First-principles data

Within BEEF-vdW, Bi3O4Br (P4/mmm) is found to have an elastic Debye temperature of 232.8 K. MnCrV2 (P4/mmm) was studied in LDA, where its elastic Debye temperature equals 569.1 K. Ni3Co3WTa (Amm2) was studied in r2SCAN, where its elastic Debye temperature equals 456.6 K. Within PBEsol, CaMgAsH (P4/nmm) is found to have an elastic Debye temperature of 387.2 K. Within HISS, Au2RhHf (P4/mmm) is found to have an elastic Debye temperature of 233.9 K. Within HSE06, SrGeSb2O8 (C2/m) is found to have an elastic Debye temperature of 356.5 K. Al2Ti3Hf3 (Pmm2) (1/1 SL) was studied in MACE-MPA-0 (machine-learned potential), where its elastic Debye temperature equals 318.1 K. Within r2SCAN, ZnAt2 (I-42d) is found to have an elastic Debye temperature of 92.65 K.